r2SCAN+rVV10 gives BiGa (Fm3̄m) an energy above hull of 135 meV/atom, a cohesive energy of 2.65 eV/atom, a states at Fermi level of 0.53 per eV per atom, an unenhanced Sommerfeld coefficient of 2.50 mJ/(mol K²), a density of 9.02 g/cm³ and a formation energy with spin-orbit coupling of 0.109 eV/atom.
harmonic phonons in HSE06 (as a correction to r2SCAN's) predicts that Li₇NbO₆ (P1) (element: Li) has a ratio of the lowest phonon gap's upper edge to its lower (1 if there is no gap) by HSE06 of 1.01, a zero-point energy by HSE06 of 76.8 meV per atom, a vibrational entropy at 298 K by HSE06 of 204 J/(mol K), a harmonic heat capacity at 298 K by HSE06 of 249 J/(mol K), a mean frequency of Li's vibrations by HSE06 of 431 cm⁻¹ and a mean force constant of Li by HSE06 of 86.8 N/m.
PBEsol+DMFT gives CoInPt₆ (P4/mmm) (remark: not the ground state) an electronic heat capacity coefficient γ of 56.240 mJ/(mol K²).
r2SCAN+U gives Ba₃O₉TaTi₂ (P3̄m1) an energy above hull of 3 meV/atom, a states at Fermi level of 0.14 per eV per atom, an unenhanced Sommerfeld coefficient of 5.0 mJ/(mol K²), a density of 6.98 g/cm³ and a formation energy with spin-orbit coupling of -3.396 eV/atom.
r2SCAN with the coupling to phonons gives CInNb₂ MAX phase a Sommerfeld coefficient γ in r2SCAN of 5.67 mJ/(mol K²). As measured, it has a Sommerfeld coefficient of 12.6 mJ/(mol K²) (polycrystal, low-temperature heat capacity).
PBEsol+DMFT gives ordered TaW₀.₈Mo₀.₂ (P4/mmm) (+3% axial strain in the [110] direction) an electronic heat capacity coefficient γ of 3.020 mJ/(mol K²).
r2SCAN+rVV10 gives Cs8Ir3O8 (C2/m) an energy above hull of 96 meV/atom, a cohesive energy of 3.96 eV/atom, a states at Fermi level of 0.50 per eV per atom, an unenhanced Sommerfeld coefficient of 22.6 mJ/(mol K²), a density of 5.77 g/cm³ and a formation energy with spin-orbit coupling of -1.234 eV/atom.
PBEsol+DMFT predicts that AlLu₂Ni₂ (Immm) has an electronic heat capacity coefficient γ of 7.610 mJ/(mol K²).
r2SCAN+rVV10 gives Cd3ZnSe4 (P-43m) an isochoric heat capacity (50 K) of 83.2 J/(mol K), an isochoric heat capacity (100 K) of 144.8 J/(mol K), an isochoric heat capacity (200 K) of 182.4 J/(mol K), an isochoric heat capacity (298 K) of 191.2 J/(mol K), an isochoric heat capacity (600 K) of 197.6 J/(mol K) and an isochoric heat capacity (1000 K) of 199.2 J/(mol K).
r2SCAN meta-GGA predicts that silinaite (NaLiSi₂O₅·2H₂O) has an isochoric heat capacity (50 K) of 30 J/(mol K), an isochoric heat capacity (100 K) of 86 J/(mol K), an isochoric heat capacity (200 K) of 166 J/(mol K), an isochoric heat capacity (298 K) of 218 J/(mol K), an isochoric heat capacity (600 K) of 290 J/(mol K) and an isochoric heat capacity (1000 K) of 324 J/(mol K).
r2SCAN, quasi-harmonic to first order, at constant pressure, with the electrons' part, if any predicts that HgO₆Pt₃ (Cmmm) has a heat capacity at constant pressure at 300 K by r2SCAN of 188 J/(mol K).
r2SCAN meta-GGA gives B₂Ru₂Si (I4/mmm) an energy above hull of 0.0 meV/atom, a cohesive energy of 6.39 eV/atom, a states at Fermi level of 0.17 per eV per atom, an unenhanced Sommerfeld coefficient of 2.05 mJ/(mol K²) and a density of 8.10 g/cm³.
r2SCAN meta-GGA predicts that Al₂IrLa₈ (C2/m) has an energy above hull of 31 meV/atom, a cohesive energy of 4.51 eV/atom, a states at Fermi level of 0.90 per eV per atom, an unenhanced Sommerfeld coefficient of 23.2 mJ/(mol K²), a density of 6.70 g/cm³ and a formation energy with spin-orbit coupling of -0.344 eV/atom.
r2SCAN meta-GGA predicts that Fe₅MnZr₆ (Immm) has an energy above hull of 116 meV/atom, a cohesive energy of 5.09 eV/atom, a states at Fermi level of 0.78 per eV per atom, an unenhanced Sommerfeld coefficient of 22.1 mJ/(mol K²) and a density of 7.15 g/cm³.
r2SCAN meta-GGA predicts that Am₂AtO₂ (C2/m) has an energy above hull of 0.0 meV/atom, a states at Fermi level of 0.41 per eV per atom, an unenhanced Sommerfeld coefficient of 4.85 mJ/(mol K²), a density of 10.35 g/cm³ and a formation energy with spin-orbit coupling of -2.660 eV/atom.
r2SCAN+rVV10 gives a-Ta₁₀.₁Ti₈.₈Zr₈.₈Y₄.₉O₆₇.₅ (remark: a learned potential made the glass) a vibrational entropy at 300 K of 2.30 k_B per atom and a zero-point energy of 70.5 meV/atom.